Calculated properties

Q: What does HSE06 + spin-orbit coupling give for tetragonal RuNiZr2Sb2 (space group I-42d)?
A: The intrinsic σ/τ at 600 K is 0.0016 ×10¹⁸ per Ω m s and the intrinsic σ/τ at 900 K is 0.052 ×10¹⁸ per Ω m s.

Q: What does r2SCAN + spin-orbit coupling give for orthorhombic SnZnP14 (space group Pnma) (remark: The undoped crystal's own electrons and holes change the coefficient by 10 μV/K or more up to 10¹⁸ per cm³ at 900 K, and the second set's often at heavier doping and lower temperature too. Those values hang on the gap, and on giving electrons and holes the same relaxation time. r2SCAN usually makes a gap too narrow. In the DFT code and without spin-orbit coupling, HSE06 gives these bands a gap of 1.88 eV)?
A: The intrinsic a-axis conductivity normalised by the relaxation time τ at 900 K is 0.00072 ×10¹⁸ per Ω m s, the conductivity-to-relaxation-time ratio (undoped, b direction, 900 K) is 0.0035 ×10¹⁸ per Ω m s and the undoped conductivity σ along lattice vector c divided by scattering time τ at 900 K is 0.0013 ×10¹⁸ per Ω m s.

Q: What does r2SCAN + spin-orbit coupling give for hexagonal AgBaSb (space group P63/mmc) (remark: The undoped crystal's own electrons and holes change the coefficient by 10 μV/K or more up to 10¹⁸ per cm³ at 300 K, up to 10¹⁹ at 600 K and up to 10¹⁹ at 900 K, and the second set's often at heavier doping and lower temperature too. Those values hang on the gap, and on giving electrons and holes the same relaxation time. r2SCAN usually makes a gap too narrow. HSE06 gives these bands a gap of 0.33 eV)?
A: The intrinsic σ/τ at 300 K is 0.15 ×10¹⁸ per Ω m s, the intrinsic σ/τ at 600 K is 1.2 ×10¹⁸ per Ω m s and the intrinsic σ/τ at 900 K is 3.1 ×10¹⁸ per Ω m s.

Q: What does r2SCAN + spin-orbit coupling give for monoclinic AuF (gold(I) fluoride) (space group P21/m) (remark: The undoped crystal's own electrons and holes change the coefficient by 10 μV/K or more up to 10²⁰ per cm³ at 300 K, up to 10²⁰ at 600 K and up to 10²⁰ at 900 K, and the second set's often at heavier doping and lower temperature too. Those values hang on the overlap, and on giving electrons and holes the same relaxation time. r2SCAN can close a real gap. HSE06 gives these bands a gap of 0.23 eV)?
A: The σ_3/τ (undoped, 300 K) is 2.2 ×10¹⁸ per Ω m s, the σ_3/τ (undoped, 600 K) is 3.2 ×10¹⁸ per Ω m s and the σ_3/τ (undoped, 900 K) is 4.1 ×10¹⁸ per Ω m s.

Task: estimate the r2SCAN + spin-orbit coupling result for Sn3As2Te2S4 (space group R-3m) (remark: The undoped crystal's own electrons and holes change the coefficient by 10 μV/K or more up to 10¹⁸ per cm³ at 300 K, up to 10¹⁹ at 600 K and up to 10²⁰ at 900 K, and the second set's often at heavier doping and lower temperature too. Those values hang on the gap, and on giving electrons and holes the same relaxation time. r2SCAN usually makes a gap too narrow. HSE06 gives these bands a gap of 0.18 eV).
Answer: intrinsic a-axis conductivity normalised by the relaxation time τ at 300 K 0.30 ×10¹⁸ per Ω m s, intrinsic a-axis conductivity normalised by the relaxation time τ at 600 K 2.2 ×10¹⁸ per Ω m s and intrinsic a-axis conductivity normalised by the relaxation time τ at 900 K 5.8 ×10¹⁸ per Ω m s

Task: estimate the HSE06 + spin-orbit coupling result for 2H-molybdenum sulfide selenide (space group P63mc).
Answer: intrinsic a-axis conductivity normalised by the relaxation time τ at 900 K 0.0029 ×10¹⁸ per Ω m s and undoped conductivity σ along lattice vector c divided by scattering time τ at 900 K 0.0023 ×10¹⁸ per Ω m s

Q: What does r2SCAN + spin-orbit coupling give for wurtzstannite copper zinc tin sulfide (remark: The undoped crystal's own electrons and holes change the coefficient by 10 μV/K or more up to 10¹⁹ per cm³ at 600 K and up to 10²⁰ at 900 K, and the second set's often at heavier doping and lower temperature too. Those values, of which some even have their sign reversed, hang on the gap, and on giving electrons and holes the same relaxation time. r2SCAN usually makes a gap too narrow. HSE06 gives these bands a gap of 1.22 eV)?
A: The intrinsic σ/τ at 300 K is 0.00076 ×10¹⁸ per Ω m s, the intrinsic σ/τ at 600 K is 0.091 ×10¹⁸ per Ω m s and the intrinsic σ/τ at 900 K is 0.55 ×10¹⁸ per Ω m s.

Q: What does HSE06 + spin-orbit coupling give for hexagonal Ag2Ba2SbP (space group P-6m2)?
A: The intrinsic σ/τ at 300 K is 0.0013 ×10¹⁸ per Ω m s, the intrinsic σ/τ at 600 K is 0.14 ×10¹⁸ per Ω m s and the intrinsic σ/τ at 900 K is 0.90 ×10¹⁸ per Ω m s.

Q: What does HSE06 + spin-orbit coupling give for tetragonal AlHg2AgTe4 (space group I-42m)?
A: The intrinsic σ/τ at 600 K is 0.0027 ×10¹⁸ per Ω m s and the intrinsic σ/τ at 900 K is 0.051 ×10¹⁸ per Ω m s.

Task: estimate the r2SCAN + spin-orbit coupling result for orthorhombic NiZrGe (space group Pnma) (remark: The undoped crystal's own electrons and holes change the coefficient by 10 μV/K or more up to 10²¹ per cm³ at 300 K, up to 10²¹ at 600 K and up to 10²¹ at 900 K, and the second set's often at heavier doping and lower temperature too. Those values, of which some even have their sign reversed, hang on the overlap, and on giving electrons and holes the same relaxation time. HSE06 gives these bands no gap).
Answer: intrinsic a-axis conductivity normalised by the relaxation time τ at 300 K 18 ×10¹⁸ per Ω m s, intrinsic a-axis conductivity normalised by the relaxation time τ at 600 K 22 ×10¹⁸ per Ω m s, intrinsic a-axis conductivity normalised by the relaxation time τ at 900 K 27 ×10¹⁸ per Ω m s, conductivity-to-relaxation-time ratio (undoped, b direction, 300 K) 37 ×10¹⁸ per Ω m s, conductivity-to-relaxation-time ratio (undoped, b direction, 600 K) 44 ×10¹⁸ per Ω m s and conductivity-to-relaxation-time ratio (undoped, b direction, 900 K) 53 ×10¹⁸ per Ω m s

Task: estimate the r2SCAN + spin-orbit coupling result for tetragonal In5CuSe4S4 (space group P-42m) (remark: The undoped crystal's own electrons and holes change the coefficient by 10 μV/K or more up to 10¹⁹ per cm³ at 600 K and up to 10²⁰ at 900 K, and the second set's often at heavier doping and lower temperature too. Those values, of which some even have their sign reversed, hang on the gap, and on giving electrons and holes the same relaxation time. r2SCAN usually makes a gap too narrow. HSE06 gives these bands a gap of 1.34 eV; The holes are so heavy that they may hop rather than move in bands, which the calculation assumes).
Answer: intrinsic a-axis conductivity normalised by the relaxation time τ at 600 K 0.036 ×10¹⁸ per Ω m s, intrinsic a-axis conductivity normalised by the relaxation time τ at 900 K 0.42 ×10¹⁸ per Ω m s, undoped conductivity σ along lattice vector c divided by scattering time τ at 600 K 0.033 ×10¹⁸ per Ω m s and undoped conductivity σ along lattice vector c divided by scattering time τ at 900 K 0.38 ×10¹⁸ per Ω m s

Q: What does r2SCAN + spin-orbit coupling give for orthorhombic IrSnCuS4 (space group Imma) (remark: The undoped crystal's own electrons and holes change the coefficient by 10 μV/K or more up to 10¹⁹ per cm³ at 900 K, and the second set's often at heavier doping and lower temperature too. Those values hang on the gap, and on giving electrons and holes the same relaxation time. r2SCAN usually makes a gap too narrow. HSE06 gives these bands a gap of 1.54 eV)?
A: The intrinsic σ/τ at 600 K is 0.00072 ×10¹⁸ per Ω m s and the intrinsic σ/τ at 900 K is 0.028 ×10¹⁸ per Ω m s.